Calculated properties

| Compound | Symmetry | System | Functional | Result |
|---|---|---|---|---|
| CeBC | P2₁2₁2₁ | - | DFT-r2SCAN | mean Bader charge on cerium atoms 1.56 e; mean Bader charge on boron atoms 0.79 e; mean Bader charge on carbon atoms -2.35 e |
| ScHfCuGa | F-43m | - | DFT-r2SCAN | net magnetization 0.2 μB per atom |
| Cd3HgZnS5 | P1 | Cu substituting for Cd (site 1 of 3), 1 in 9 | PET-MAD-S 1.6 (machine-learned potential) | substitutional energy 1.4 eV |
| LaGaBr₄ | C2/m | - | r2SCAN+rVV10 | density of states effective mass of holes 5.2 m₀; Nv at 300 K 3e+20 per cm³; energy separation between the two highest valence bands 1.15 eV |
| NbNiCuAl(110) | F-43m | film 6.3 angstroms in thickness | r2SCAN+rVV10 | specific surface energy 2.3 J/m² |
| K₂HgGeBr₆ | R3 | - | DFT-HSE06 | calculated lowest direct bandgap 2.11 eV; calculated fundamental gap including spin–orbit effects 1.29 eV; calculated lowest direct bandgap including spin-orbit interaction 2.08 eV |
| CsSbF6 | R-3 | - | DFT-r2SCAN | static dielectric constant ε0 5 |
| MnIrPt₆ | C2/m | - | DFT-r2SCAN | net magnetization 0.0 μB per atom |